Simulation summary

Crystal & Space group & Case & Method & Result & experimental value \\
\hline
Zn2VO4 & Imma & at 300 K & r2SCAN+U & median phonon MFP for thermal transport 53 nm; median velocity of the phonons responsible for heat conduction 3.3 km s⁻¹; median lifetime of the phonons responsible for heat conduction 13 ps & - \\
Ti2GaN & P63/mmc & Pb substituting for Ti, 1 in 16 & r2SCAN & unit-cell parameter a 3.013 Å; unit-cell edge length c 13.62 Å; average distance from the impurity site to the 3 nearest atoms 2.672 Å; relative change in volume per atom 3.842 % & - \\
type-II clathrate Ge & - & - & r2SCAN & highest longitudinal-optic (LO) polar mode frequency 281 1/cm & Ge (diamond, Fd-3m): zone-centre LO phonon = 300.7 cm⁻¹ (Raman) \\
YMg$_2$Au$_4$Ga intermetallic & No. 166 & - & r2SCAN & 4d-projected local density of states at the Fermi level per eV per yttrium atom 0.88; 5d-projected local density of states at the Fermi level per eV per gold atom 0.067; 4s-projected local density of states at the Fermi level per eV per gallium atom 0.096; 4p-projected local density of states at the Fermi level per eV per gallium atom 0.41 & - \\
PdAu$_3$Al$_2$ intermetallic & No. 12 & - & r2SCAN & ε$_1$ at 633 nm -13; imaginary permittivity ε″ at 633 nm 14 & - \\
B$_4$TeO$_8$ & No. 15 & evaluated at temperature T = 300 K & r2SCAN & grain-interior phonon thermal conductivity parallel to a at 100 nm grain size 5.3 W/m·K; lattice thermal conductivity along the b axis within a single 100 nm grain 6.7 W/m·K; grain-interior phonon thermal conductivity parallel to c at 100 nm grain size 6.9 W/m·K & - \\
MnNiPd6 & P4/mmm & - & r2SCAN & μ_0M_s 0.73 T & - \\
InZn$_2$PN$_4$ & No. 31 & p-type transport & HSE06 + SOC & Seebeck coefficient α for a doping density of 1e+18/cm³ at 300 K 590 μV/K; Seebeck coefficient α for a doping density of 1e+19/cm³ at 300 K 393 μV/K; Seebeck coefficient α for a doping density of 1e+20/cm³ at 300 K 207 μV/K; Seebeck coefficient α for a doping density of 1e+21/cm³ at 300 K 59 μV/K & - \\